CoNi7 in Fm-3m, cubic by r²SCAN => states at the Fermi level 1.00 per eV per atom
InGaAlSb3 in Imm2, holes by HSE06+SOC => highest power factor over relaxation time (300 K) 4.5 ×10¹⁰ W/(m K² s), highest power factor over relaxation time (900 K) 27 ×10¹⁰ W/(m K² s)
TaSnSi6C4Ge4 in Amm2 by PET-OMAD-S (machine-learned potential) => lowest optical phonon at the zone centre (negative if imaginary) -105.8 cm⁻¹
Ag2AuCu in P4/mmm, tetragonal by r²SCAN => energy of formation 0.0 eV per atom
MgNi2Fe2Sn2Se7 in Immm, orthorhombic by r2SCAN+rVV10 => volume 22 Å³ per atom
perovskite YRuO3(1 0 0) surface, terminated by 2 O over Y, from the bulk band edges by HSE06 => surface ionization energy 5.0 eV
Rb2TcCl2F4 in C2/m, monoclinic by r²SCAN => mean Bader basin volume (Rb) 26.3 Å³, mean Bader basin volume (Tc) 11.2 Å³, mean Bader basin volume (Cl) 30.6 Å³, mean Bader basin volume (F) 16.4 Å³
PuCuPF in P4/nmm, tetragonal by r²SCAN => site moments (Pu) 4.58 μB, site moments (Cu) -0.06 μB, site moments (P) -0.09 μB
KCeThTe6 in Amm2, orthorhombic by r2SCAN+rVV10 => states at the Fermi level 0.40 per eV per atom
Ca11Bi10(0 0 1) surface in I4/mmm, tetragonal, terminated by 4 Ca over Bi and, on the other side, terminated by Ca4Bi8 over 4 Ca by r2SCAN+rVV10 => mean surface energy 0.74 J/m², mean tensile surface stress averaged over directions 0.5 N/m
LaO2 in Fm-3m, cubic by SevenNet-l3i5 (machine-learned potential) => energy relative to the C2/m structure 236.5 meV/atom
Rb2Ni3S4 in P6_3/mmc, hexagonal by r²SCAN => electrons per atom (filled shells, Rb 4p) 6.0, band centre from the valence band top (filled shells, Rb 4p) -11.55 eV, electrons per atom (filled shells, Ni 3d) 8.7, band centre from the valence band top (filled shells, Ni 3d) -1.54 eV, electrons per atom (filled shells, S 3p) 4.8, band centre from the valence band top (filled shells, S 3p) -3.70 eV
SnS2, two-dimensional structure, biaxial in-plane strain ε = +2.4% by LDA => lowest optical phonon at the zone centre (negative if imaginary) 195.8 cm⁻¹
Rb3Ce2YS6 in C2/m, monoclinic by r2SCAN+rVV10 => site moments (Ce) 0.99 μB
CuCo2S4 in Fd-3m, wavelength: 248, thickness: 10 by r²SCAN => least plasma energy over polarisations 2.53 eV, ratio of the second-greatest to the greatest of the three principal plasma energies 1, width of the clear window above the lowest plasmon 0.00 eV, reflectance at 248 nm 19 %, plasmonic quality −ε1/ε2 at 248 nm 0.00, lightness L* 74
Ca2In3Ge2 in Cmmm, orthorhombic by r²SCAN => wavelength (dip in reflectance) 460 nm, reflectance (dip in reflectance) 56 %